When orthorhombic Al₃Ni₂Y in No. 63 is calculated with r²SCAN, the volume of the conventional unit cell is 382.8 Å³ and the number of formula units Z is 4.